rhombohedral H$_{4}$SnNI$_{3}$ (R3, no. 146); PBEsol+D3(BJ); conventional cell volume (hexagonal axes): 645.4 Å³; number of formula units Z: 3; volume per atom: 23.90 Å³
Sr2NbPbO6 (P4/mmm); DFT (LDA); conventional cell volume (Z = 1): 142.6 Å³